Simulation summary

orthorhombic Cu2AlB2 in Cmmm
functional: DFT (PBE)
cell volume: 107.5 Å³
number of atoms in the cell: 10

monoclinic Hf4V2Ga3C3 in C2/c
functional: r2SCAN meta-GGA
cell volume (Z = 4): 696.0 Å³
volume per atom: 14.50 Å³

tetragonal Cu5Ni in P4/mmm
functional: DFT (PBEsol)
cell volume (Z = 1): 66.75 Å³

PbFCl-type gadolinium oxychloride
functional: r2SCAN meta-GGA
cell volume (6 atoms): 104.7 Å³